Simulation summary

Ca3 Lu2 Ni6 Y1 in Cmmm; DFT-PBEsol (remark: without LO-TO splitting); highest zone-center phonon frequency: 214 cm⁻¹
Ag2 Pt1 Zn3 in Cmmm; DFT-r2SCAN; absorption of a small sphere in water (400 to 700 nm): 33 μm²/μm³; absorption of a small sphere in water (700 to 1350 nm): 1.3 μm²/μm³
filled skutterudite SrRu4As12; DFT-r2SCAN; nearest neighbours (Ru–As): 2.46 Å; nearest neighbours (Sr–As): 3.28 Å
Br4 O1 Re1 in I4/m; r²SCAN+rVV10; mean Bader charge (Re): 2.07 e; mean Bader charge (O): -0.98 e; mean Bader charge (Br): -0.27 e
Cr3 Cu2 Ge1 S8 in R-3m; DFT-r2SCAN (remark: metallic, and in good metals electrons carry most of the heat); bulk over shear modulus: 2.26; longitudinal sound speed: 6.03 km/s; transverse sound speed: 3.18 km/s; mean sound speed: 3.56 km/s; Debye temperature: 410 K; minimum lattice thermal conductivity: 1.0 W/(m K)
Ba1 Cu2 Ga1 S4 in I-42m; PET-OMAD-S (machine-learned potential); lowest optical phonon at the zone centre (negative if imaginary): 58.03 cm⁻¹
Al1 K1 O12 P4 in C2/m, conduction-band electrons; HSE06 + SOC; highest power factor over relaxation time (300 K): 3.0 ×10¹⁰ W/(m K² s); highest power factor over relaxation time (600 K): 8.7 ×10¹⁰ W/(m K² s); highest power factor over relaxation time (900 K): 15 ×10¹⁰ W/(m K² s)
NbMn4In in F-43m; DFT-r2SCAN; nearest neighbours (Mn–Mn): 2.49 Å; nearest neighbours (Mn–In): 2.93 Å; nearest neighbours (Nb–Mn): 2.94 Å
SrLa12Co6 in Im-3; r²SCAN + SOC; magnetic anisotropy constant: 0.065 MJ/m³; magnetic anisotropy energy: 0.038 meV per magnetic atom
chalcopyrite copper gallium selenide, [110], [001] shear strain component = +1.2%; EV93; computed band gap: 0.6 eV [lab value: unstrained CuGaSe2 (chalcopyrite, I-42d): band gap = 1.65 eV]
La3 Ni2 Zn4 in C2/m; DFT-r2SCAN; field gradient Vzz (Ni): 6.00 ×10²¹ V/m²; field gradient's asymmetry (Ni): 0.35; quadrupole coupling size (Ni): 23.5 MHz; highest NQR line (Ni): 12.0 MHz
C13H11ClO3S in P-1; r²SCAN+rVV10; distance to the next valence band: 0.15 eV